[r²SCAN] Hf2Ga2N (P63/mmc): magnetic moment = 0.00 Bohr magnetons per atom
[r2SCAN+U] NiO6OsRa (P312): magnetic moment = 0.00 Bohr magnetons per atom
[r²SCAN] LiMgPdSn (F-43m): magnetic moment = 0.00 Bohr magnetons per atom